According to r2SCAN, LiFeF6 (R-3) (remark: other calculations of this phase find no net moment) has a total spin moment of 3.00 μB per formula unit.
At the r²SCAN+rVV10 level, AlPoI (Pmn2_1, No. 31) shows a total magnetic moment per formula unit of 0.00 μB.
According to r2SCAN, Cs4SnBr6 (R-3c, No. 167) has a total spin moment of 0.00 μB/formula unit.
According to HSE06, Mn2Ir4InAl (P4/mmm, No. 123) (remark: another spin order may be lower) has a net moment per formula unit of 8.67 μB.
According to PBE, Sr2RuSnO6 (P4/mcc) (remark: another spin order may be lower) has a net moment of 2.03 μB/formula unit.
At the PBEsol level, MnPtS2 (R-3m, No. 166) (remark: another spin order may be lower) shows a total magnetic moment of 1.88 μB/formula unit.
According to r2SCAN, RbNa2(CO3)2 (C2/m) has a net moment per formula unit of 1.00 μB.
According to r2SCAN, CaLa3H8 (Pm-3m, No. 221) (remark: the magnetic order is undecided) has a total magnetic moment per formula unit of 0.85 Bohr magnetons.
According to LAK, calcite-type iron carbonate (remark: other calculations of this phase find no net moment) has a magnetic moment of 4.0 μB/formula unit.
At the r2SCAN level, PbCaRu2O6 (I-42m, No. 121) (remark: another spin order may be lower) shows a total spin moment of 3.99 μB/formula unit.
According to HSE06, Zn2AlO2N (P63mc) has a net magnetic moment of 0.00 μB/formula unit.
At the PBEsol+SOC level, Fe5GaPb2 (I4/mmm, No. 139) (remark: another spin order may be lower) shows a total spin moment of 11.81 μB/formula unit.
According to r²SCAN+rVV10, YbAgSb2 (P4/nmm, No. 129) has a magnetic moment of 0.00 μB/formula unit.
According to r²SCAN+rVV10, Mg3O2(TeO3) (P2_1, No. 4) has a total magnetic moment per formula unit of 0.00 μB.
According to r2SCAN, Fe2Pd2Pt (I4/mmm) has a magnetic moment per formula unit of 7.37 μB.
According to r2SCAN, Li4CoO4 (P-1, No. 2) has a magnetic moment per formula unit of 0.00 μB.
At the revTPSS level, TiVO4 (P2_1/m, No. 11) shows a net magnetic moment of 1.00 μB per formula unit.
At the r2SCAN level, Y7Ni3 (P63mc) shows a magnetic moment per formula unit of 2.48 μB.
According to r²SCAN+rVV10, Y2BiSe (R-3m, No. 166) has a magnetic moment of 0.00 μB/formula unit.
At the r2SCAN level, Rb2BaOsO6 (C2/m) shows a net magnetic moment of 0.00 μB per formula unit.
At the r2SCAN level, LiFe4Se4 (Cmm2, No. 35) shows a total spin moment of 0.00 μB per formula unit.
According to r2SCAN, Ba6AgSi2 (Immm, No. 71) has a net moment per formula unit of 0.2 μB.
According to r2SCAN, Ba2GeSiP4 (Cmc2_1, No. 36) has a magnetic moment of 0.00 μB/formula unit.
According to PBEsol, Ba2NiGe2O7 (P-42_1m, No. 113) (remark: another spin order may be lower) has a net magnetic moment of 2.00 μB per formula unit.